Computed values

crystal; symmetry; theory; result
Hf₅In₂Al; I4/mmm; r2SCAN meta-GGA; "Hf 5d orbital occupancy per atom 3.1; occupied Hf 5d band centre relative to E_F -1.68 eV; In 5s orbital occupancy per atom 1.0; occupied In 5s band centre relative to E_F -6.27 eV; In 5p orbital occupancy per atom 2.3; occupied In 5p band centre relative to E_F -3.16 eV"
YPd2Ga5; Immm; r2SCAN meta-GGA; "Y 4d orbital occupancy per atom 1.9; occupied Y 4d band centre relative to E_F -2.64 eV; Pd 4d orbital occupancy per atom 9.2; occupied Pd 4d band centre relative to E_F -4.12 eV; Ga 4s orbital occupancy per atom 1.0; occupied Ga 4s band centre relative to E_F -6.90 eV"
La₂Sc₂Si₂C; I4/mmm; r2SCAN meta-GGA; "La 5d orbital occupancy per atom 2.0; La 4f orbital occupancy per atom 0.1; occupied La 4f band centre relative to E_F -1.58 eV; Sc 3d orbital occupancy per atom 1.7; Si 3p orbital occupancy per atom 3.2; occupied Si 3p band centre relative to E_F -1.71 eV"
RbPaOS2; P21/m; r2SCAN+rVV10; "O 2p orbital occupancy per atom 4.5; occupied O 2p band centre relative to the VBM -2.58 eV; S 3p orbital occupancy per atom 4.6; occupied S 3p band centre relative to the VBM -1.19 eV"